crystal, space group, theory, result
InGa3N4, "R3m, No. 160", PBEsol0, volume of the conventional unit cell (hexagonal axes) 289.7 Å³; number of formula units Z 3
HfGe4Bi5, "P2/m, No. 10", r²SCAN+rVV10, volume of the conventional unit cell 2285 Å³; number of formula units Z 8
CsKSiF6, "F-43m, No. 216", DFT-PBEsol, volume of the conventional unit cell (Z = 4) 626.3 Å³
α-krypton(II) fluoride, "I4/mmm, No. 139", r²SCAN+rVV10, volume of the conventional unit cell (Z = 2) 105.4 Å³
YMn6NiO12, "C2/m, No. 12", PBE+U, volume of the conventional unit cell (40 atoms) 420.0 Å³
Ru2CoAl3, P-3m1, DFT-r2SCAN, volume of the conventional unit cell 76.02 Å³; number of atoms in the cell 6
HoAlS3, "R32, No. 155", r²SCAN+rVV10, volume of the conventional unit cell (hexagonal axes) 624.6 Å³; number of atoms in the cell 30
CaBeSi, "P63/mmc, No. 194", DFT-r2SCAN, volume of the conventional unit cell 114.0 Å³; number of formula units Z 2; volume per atom 19.00 Å³
CsK2Te6, "C2/m, No. 12", r²SCAN+rVV10, volume of the conventional unit cell (18 atoms) 718.0 Å³
LaB3O6, C2/c, DFT-r2SCAN, volume of the conventional unit cell 422.4 Å³; number of atoms in the cell 40
YAsTe, "P4/nmm, No. 129", DFT-r2SCAN, volume of the conventional unit cell 151.6 Å³; number of formula units Z 2; volume per atom 25.27 Å³
CsO3Cl, "R3m, No. 160", PBE+D3, "volume of the conventional unit cell (hexagonal axes, Z = 3) 296.7 Å³"
MgSc2O4, "Fd-3m, No. 227", DFT-PBEsol, volume of the conventional unit cell (Z = 8) 663.0 Å³; volume per atom 11.84 Å³
Cd2Sn2Sb3P, "C2, No. 5", HSEsol, volume of the conventional unit cell 498.7 Å³; number of formula units Z 2
CaV4O6, "Cmcm, No. 63", DFT-r2SCAN, volume of the conventional unit cell (Z = 4) 454.1 Å³
NbIBrCl2, Immm, r²SCAN+rVV10, volume of the conventional unit cell (20 atoms) 572.2 Å³